Simulation summary

In2AlN2 in P21, no. 4
functional: r2SCAN
net moment: 0.00 μB/formula unit